First-principles data

DFT-PBEsol gives Ga3AlAsP3 (Pmm2) a cell volume of 166.3 Å³ and a number of formula units Z of 1.